DFT results

* LiCu2VS4 [P-42m]: LAK cell volume (Z = 1) 175.9 Å³
* SnSb4Se7 [P-3m1]: LDA cell volume 303.0 Å³, number of atoms in the cell 12
* Sc3InN2 [P63/mmc]: HSE06 cell volume 180.7 Å³, number of formula units Z 2
* Cu3Ir4Si2 [P-3m1]: MACE-MPA-0 (machine-learned potential) cell volume 116.2 Å³, number of atoms in the cell 9, volume per atom 12.91 Å³
* SrSn3Te4 [R-3m]: r2SCAN+rVV10 cell volume (hexagonal axes) 799.2 Å³, number of formula units Z 3, volume per atom 33.30 Å³
* ZrMoIr6 [P4/mmm]: PET-MAD-S 1.6 (machine-learned potential) cell volume 119.6 Å³, number of formula units Z 1
* Cu2HfGa [Fm-3m]: r2SCAN cell volume (16 atoms) 231.5 Å³, volume per atom 14.47 Å³
* Zr4CO3 [P2/m]: r2SCAN+SOC cell volume 98.68 Å³, number of formula units Z 1
* Cs6Co3Br14 [P1]: r2SCAN+U+rVV10 cell volume 871.0 Å³, number of atoms in the cell 23
* Rb4OBr2 [I4/mmm]: r2SCAN+rVV10 cell volume (14 atoms) 494.9 Å³, volume per atom 35.35 Å³
* Ba3Mo2As4 [F-43m]: r2SCAN cell volume 2579 Å³, number of formula units Z 8
* CuZn2ScS4 [R3m]: r2SCAN cell volume (hexagonal axes, Z = 3) 462.5 Å³, volume per atom 19.27 Å³